First-principles data

V2SrTeO8 (space group C2/m) was studied in DFT-r2SCAN, where its nearest neighbours (V–O) equals 1.64 Å, its nearest neighbours (Te–O) equals 2.11 Å and its nearest neighbours (Sr–O) equals 2.55 Å.